First-principles data

With r2SCAN+rVV10 with HSE06 band edges, we obtain for a rhombohedral YOF(0001)/orthorhombic GeSe(100) stack a valence band offset ΔEv (positive if lower in GeSe) of -2.43 eV and a conduction band offset ΔEc (positive if lower in GeSe) of 2.89 eV.
Calculations on Fm-3m NaCl(100) on Pnma SrZrO3(001), fit 3 with r2SCAN+rVV10 with HSE06 band edges yield a valence band offset ΔEv (positive if lower in SrZrO3) of -1.73 eV and a conduction band offset ΔEc (positive if lower in SrZrO3) of -0.343 eV.
Calculations on a B3 AlSb(110)/orthorhombic LaGaO3(001) stack with r2SCAN+rVV10 with HSE06 band edges yield a valence band offset ΔEv (positive if lower in LaGaO3) of 3.16 eV and a conduction band offset ΔEc (positive if lower in LaGaO3) of -0.785 eV.
With r2SCAN+rVV10 with HSE06 band edges, we obtain for Pbcn Rh2S3(100) on Fd-3m ZnCr2O4(100) a valence band offset ΔEv (positive if lower in ZnCr2O4) of 1.17 eV and a conduction band offset ΔEc (positive if lower in ZnCr2O4) of -1.94 eV.
Calculations on a tetragonal ZnGeAs2(110)/tetragonal ZnGeP2(110) stack with r2SCAN+rVV10 (remark: not checked against measurements) yield a valence band offset ΔEv (positive if lower in ZnGeP2) of 0.38 eV and a conduction band offset ΔEc (positive if lower in ZnGeP2) of -0.42 eV.
Calculations on C2/c Y2GeO5(110) on Fd-3m C(100) with r2SCAN+rVV10 with HSE06 band edges yield a valence band offset ΔEv (positive if lower in C) of -3.05 eV and a conduction band offset ΔEc (positive if lower in C) of -2.49 eV.
With r2SCAN+rVV10 with HSE06 band edges, we obtain for a cubic BeS(110)/cubic Y3Al5O12(110) stack a valence band offset ΔEv (positive if lower in Y3Al5O12) of 2.40 eV and a conduction band offset ΔEc (positive if lower in Y3Al5O12) of 0.23 eV.
Calculations on a tetragonal ZnSiAs2(110)/tetragonal AgAlS2(110) stack, fit 2 with r2SCAN+rVV10 (remark: this method missed its lab check) yield a valence band offset ΔEv (positive if lower in AgAlS2) of 0.89 eV and a conduction band offset ΔEc (positive if lower in AgAlS2) of -0.31 eV.